First-principles data

Within PBEsol, trigonal Fe-Co-Pd compound Fe2Co9Pd (#156) is found to have a conventional cell volume of 131.2 Å³ and a number of atoms in the cell of 12. Within r2SCAN, trigonal Gd3Te2Se (#164) (remark: not the ground state) is found to have a conventional cell volume of 169.7 Å³ and a number of formula units Z of 1. orthorhombic TiRhAs (titanium rhodium arsenide) (#62) was studied in r²SCAN+rVV10, where its unit cell volume equals 177.7 Å³ and its number of formula units Z equals 4. α-TeVO4 (P21/c) was studied in PET-OMat-S (machine-learned potential), where its cell volume V (Z = 4) equals 318.1 Å³. Within r²SCAN+U, Fe2CrO3F3 (P-1) is found to have a unit cell volume (36 atoms) of 410.0 Å³. Within r2SCAN, rhombohedral Mn4CrSe8 (manganese chromium selenide) (#166) is found to have a unit-cell volume (hexagonal axes, 39 atoms) of 836.5 Å³. Within PBE, La2Th4Tc9Os3 (R-3m) is found to have a volume of the conventional unit cell (hexagonal axes) of 1052 Å³ and a number of atoms in the cell of 54. Within optB88-vdW, orthorhombic GeS (#62) is found to have a unit-cell volume of 173.4 Å³ and a number of atoms in the cell of 8.